Calculated properties

Y₇LuC₃N (space group No. 160) by GGA-PBEsol → unit-cell volume (hexagonal axes, Z = 3) 770.5 Å³, volume per atom 21.40 Å³